crystal & symmetry & method & result \\
\hline
CaSnF4 & R-3m & PBEsol & unit cell volume (hexagonal axes, Z = 3) 265.4 Å³ \\
orthorhombic Hf$_2$W & Cmmm & PBEsol & unit cell volume 229.0 Å³; number of atoms in the cell 12 \\
WMoReS6 & Cm & rev-vdW-DF2 & unit cell volume (18 atoms) 319.2 Å³ \\
tetragonal HfPd$_{14}$Zn & P4/mmm & r2SCAN & unit cell volume (Z = 1) 241.3 Å³; volume per atom 15.08 Å³ \\